## HfVN2 (P3m1)
MACE-MPA-0 (machine-learned potential) results
cell volume V: 123.1 Å³
number of atoms in the cell: 12

## monoclinic La$_{2}$NaO$_{6}$Rh (P2$_{1}$/c)
r2SCAN results
cell volume V (Z = 2): 264.8 Å³
volume per atom: 13.24 Å³

## rhombohedral AsLi$_{2}$Tl (R3m)
r2SCAN results
cell volume V (hexagonal axes, 12 atoms): 241.7 Å³

## tetragonal La$_{2}$MoO$_{6}$ (I$\bar{4}$2m)
r2SCAN+D4 results
cell volume V: 295.9 Å³
number of atoms in the cell: 18

## RbBi2 (Fd-3m)
revPBE results
cell volume V: 967.0 Å³
number of formula units Z: 8

## SmPt4Al6 (P-6m2)
r2SCAN results
cell volume V (11 atoms): 183.8 Å³
volume per atom: 16.71 Å³

## tetragonal CrPt$_{6}$V (P4/mmm)
SevenNet-l3i5 (machine-learned potential) results
cell volume V (Z = 1): 120.8 Å³

## trigonal BaHf$_{3}$O$_{9}$Sr$_{2}$ (P$\bar{3}$m1)
MACE-MPA-0+D3(BJ) (machine-learned potential) results
cell volume V: 213.0 Å³
number of formula units Z: 1